* Li$_6$C$_3$Cl$_2$ (space group Pbca): HSE06 cell volume V 577.7 Å³, number of formula units Z 4
* monoclinic ordered GaTe0.25Se0.25S0.5 (space group Cm): MACE-MPA-0+D3(BJ) (machine-learned potential) cell volume V (16 atoms) 387.8 Å³, volume per atom 24.24 Å³
* tetragonal Co1 Cu2 S4 Si1 (space group I-42m): SevenNet-l3i5 (machine-learned potential) (remark: not the ground state) unit cell volume (Z = 2) 283.4 Å³
* monoclinic wolframite scandium niobate: PBEsol cell volume V 138.1 Å³, number of formula units Z 2
* Ti$_3$TaC$_2$N$_2$ (space group R$\bar{3}$m): N12 cell volume (hexagonal axes) 233.3 Å³, number of atoms in the cell 24
* K$_2$NaMnP$_2$ (space group Ibam): PBE unit cell volume (Z = 4) 603.4 Å³
* K3In2Bi3 (space group Cmcm): r²SCAN+rVV10 unit cell volume (Z = 4) 1144 Å³
* TiPt$_2$S$_2$Se$_4$ (space group Cm): rev-vdW-DF2 conventional cell volume 370.6 Å³, number of atoms in the cell 18
* Fe$_3$Ge (space group Pm$\bar{3}$m): revTPSS conventional cell volume (Z = 1) 46.11 Å³
* CrPbO$_4$ (space group Cmmm): PBEsol unit cell volume 140.6 Å³, number of atoms in the cell 12
* TiWPtCu (space group P4mm): PBEsol unit-cell volume 57.78 Å³, number of formula units Z 1
* Ba3HoInS6 (space group R-3c): r²SCAN+rVV10 unit-cell volume (hexagonal axes, 66 atoms) 1738 Å³, volume per atom 26.34 Å³
* Yb$_2$HfO$_4$ (space group Pbam): r2SCAN unit cell volume (14 atoms) 183.4 Å³
* Ge7Si (space group Cm): PBE+D3 unit-cell volume 373.4 Å³, number of atoms in the cell 16
* TaPt$_3$Se$_8$ (space group P2/m): PBE+D3(BJ) cell volume 252.1 Å³, number of formula units Z 1
* Sc$_3$SbO$_7$ (space group C222$_1$): r2SCAN unit-cell volume (44 atoms) 506.0 Å³
* AuGaS$_2$ (space group I$\bar{4}$2d): PBEsol cell volume 338.4 Å³, number of formula units Z 4
* Mn$_4$Al$_3$Ga$_9$ (space group P2/m): MACE-MPA-0 (machine-learned potential) unit cell volume (16 atoms) 264.9 Å³
* NaBeP (space group P6$_3$/mmc): PBEsol unit cell volume (6 atoms) 101.4 Å³, volume per atom 16.89 Å³
* orthorhombic Ge2 Mo1 Ta1 Ti2 (space group Pmc2_1): r2SCAN volume of the conventional unit cell 195.4 Å³, number of atoms in the cell 12
* La$_2$B$_4$O$_9$ (space group P$\bar{1}$): r²SCAN+rVV10 unit cell volume 306.3 Å³, number of formula units Z 2, volume per atom 10.21 Å³
* Ga$_3$SiCN$_3$ (space group Pm): r2SCAN conventional cell volume (8 atoms) 88.56 Å³
* Li$_2$GeI$_4$ (space group C2/m): SCAN unit cell volume (14 atoms) 444.1 Å³
* SnSi3 (space group P-4m2): r2SCAN cell volume 187.4 Å³, number of formula units Z 2, volume per atom 23.42 Å³